Simulation summary

1. trigonal SrNi2F6 (P-31m, no. 162), temperature: 300 K: r2SCAN+U frequency at 50% cumulative lattice thermal conductivity for 100 nm grains 67 1/cm, frequency at 90% cumulative lattice thermal conductivity for 100 nm grains 165 1/cm
2. monoclinic RhRuTe4 (P21/c, no. 14): r2SCAN elastic stiffness constant C46 -3.1 GPa
3. C10H18Br2N4S2Sn (P-1), -1.2% uniaxial strain along [010]: r2SCAN+D3(BJ) d_max from Br to its first coordination shell 2.360 angstrom, avg. transverse strain εT 0.183 %
4. CaOs2O6 (P-31m): r2SCAN net magnetic moment μ 0.00 μB/atom
5. A-type La2O3, zirconium–vacancy defect pair (Zr_La–V_La): HSE06 association energy (energy cost of separating the pair) for Zr_La^+ + V_La^3- → (Zr_La-V_La)^2- 0.69 eV
6. orthorhombic Ag2GeO3 (P212121, no. 19): r2SCAN with spin–orbit coupling (remark: The undoped crystal's own electrons and holes change the coefficient by 10 μV/K or more up to 10¹⁹ per cm³ at 600 K and up to 10²⁰ at 900 K, and the second set's often at heavier doping and lower temperature too. Those values, of which some even have their sign reversed, hang on the gap, and on giving electrons and holes the same relaxation time. r2SCAN usually makes a gap too narrow. HSE06 gives these bands a gap of 1.29 eV) intrinsic σ/τ along the a axis at 600 K 0.13 ×10¹⁸ per Ω m s, intrinsic σ/τ along the a axis at 900 K 0.97 ×10¹⁸ per Ω m s, conductivity-to-relaxation-time ratio (undoped, b direction, 300 K) 0.00059 ×10¹⁸ per Ω m s, conductivity-to-relaxation-time ratio (undoped, b direction, 600 K) 0.097 ×10¹⁸ per Ω m s, conductivity-to-relaxation-time ratio (undoped, b direction, 900 K) 0.72 ×10¹⁸ per Ω m s
7. tetragonal Y2Pd3CuGa4 (P-4m2, no. 115): r2SCAN bare plasma frequency ωpl 5.26 eV, RMS Fermi velocity 5.56 ×10⁵ m/s, electrical resistivity times electron MFP 10.7 ×10⁻¹⁶ Ω m², ħω_p,min 4.13 eV, largest principal value of ωp 5.74 eV, ρ0λ along the best axis 9.16 ×10⁻¹⁶ Ω m²
8. Mg3HgS4 (P-43m), Hg vacancy, in the growth that favours it most: r2SCAN with HSE06 band edges (remark: further charges may be stable) ΔHf (EF = E_VBM + Eg/2) 2.39 eV
9. monoclinic AgZn8 (C2/m, no. 12): r2SCAN spectral width of the indefinite-permittivity range 0.00 eV, average interband ε₂ between 800 and 2500 nm 43
10. monoclinic Zr2ZnSi (P21/m, no. 11): r2SCAN unscreened intraband plasma energy 3.76 eV, minimum unscreened ħω_p over polarizations 2.44 eV, lowest plasmon frequency 16.64 eV, solar absorptance at zero transmittance 50 %, VLT (10 nm film) 32 %, spectral width of the indefinite-permittivity range 0.00 eV
11. tetragonal LaRu2GeP (I4mm, no. 107), (103) surface plane, terminated by Ru over P and, on the other side, terminated by Ru over Ge: r2SCAN mean surface energy γ 1.44 J m⁻², mean tensile surface stress averaged over in-plane directions 0.9 N/m
12. brannerite-type ThTi2O6, temperature: 300 K: r2SCAN lattice thermal conductivity (kL) 3.9 W m-1 K-1, isotope-pure lattice thermal conductivity (LTC) 3.9 W m-1 K-1, phonon thermal conductivity for a grain size of 100 nm 2.6 W m-1 K-1, lattice contribution to the thermal diffusivity 1.6 mm²/s, heat capacity at constant volume (Cv) 2.45 MJ/(m³ K), heat-capacity-weighted relative anharmonic linewidth (% of phonon frequency) 6.5
13. GeSb2O5 (Pnma): HSE06 calculated min. direct gap 3.04 eV, calculated band gap including spin-orbit coupling 2.63 eV
14. LuBi (P63/mmc): r2SCAN+rVV10 atomic volume 30.0 Å³/atom
15. tetragonal TiAgZnIn (P4mm, no. 99): PBEsol B0 109 GPa
16. orthorhombic RhSbTe (Pmn21, no. 31), spin polarisation off: r2SCAN+rVV10 mass density 8.52 g/cc, E_coh per atom 4.27 eV per atom, electronic DOS g(EF) 0.121 per eV per atom; vs experiment: RhSbTe (pyrite type): density 8.96 g/cm³ (298 K, X-ray density)